r²SCAN+rVV10 gives TaCu2RbTe4 (Ama2) a magnitude of the Ta quadrupole coupling constant of 265 MHz and a Ta NQR frequency ν_NQR (highest line) of 56.6 MHz. r²SCAN predicts that Hf4RhCu (P4/mmm) has a ρ × λ (worst axis) of 27.1 ×10⁻¹⁶ Ω m².